crystal & symmetry & functional & nearest neighbours (Hg–Se) [Å] & nearest neighbours (Np–Se) [Å] & nearest neighbours (Cs–Se) [Å] \\
\hline
Cs$_2$Hg$_2$NpSe$_5$ & P2/c, monoclinic & r²SCAN+rVV10 & 2.52 & 2.85 & 3.52 \\